MoBe<sub>12</sub> (No. 139) by r2SCAN -> bulk modulus 144 GPa
Zr2WN2 (I4/mmm) by r2SCAN -> bulk modulus 272 GPa